DFT results

At the r²SCAN level, Be2Co2Sm [I4/mmm] shows a unit cell volume (10 atoms) of 135.2 Å³ and a volume per atom of 13.52 Å³.
At the PBE level, BiNbK2O6 [Fm-3m] shows a unit cell volume of 571.5 Å³ and a number of formula units Z of 4.
At the r2SCAN+U+rVV10 level, MnIn2Cl4 [I4/mmm] shows a unit cell volume of 385.0 Å³ and a number of atoms in the cell of 14.
At the r2SCAN+rVV10 level, Na5Mg2Mn5O14 [Cmcm] shows a unit cell volume (Z = 4) of 1125 Å³ and a volume per atom of 10.82 Å³.
At the PBEsol level, ScSi [Pnma] shows a unit cell volume (Z = 4) of 141.1 Å³.
At the r²SCAN level, RuIrMnTi [P42/mmc] shows a unit cell volume of 113.1 Å³ and a number of formula units Z of 2.
At the r²SCAN level, MoNiAs2 [P63/mmc] shows a unit cell volume (8 atoms) of 121.3 Å³ and a volume per atom of 15.16 Å³.
At the rigid-ion Morse (force field) level, Al2CaSiO6 [Cc] shows a unit cell volume (40 atoms) of 416.0 Å³.
At the PET-OMat-S (machine-learned potential) level, GaScYN3 [P3m1] shows a unit cell volume (Z = 1) of 71.95 Å³.
At the r2SCAN+rVV10 level, SnMgLi2Te4 [Pc] shows a unit cell volume (16 atoms) of 520.5 Å³.
At the HISS level, ε-SnCu3 [Pmmn] shows a unit cell volume of 114.2 Å³ and a number of formula units Z of 2.
According to r2SCAN+rVV10, LiCs2SbCl6 [Fm-3m] has a unit cell volume of 1129 Å³, a number of formula units Z of 4 and a volume per atom of 28.23 Å³.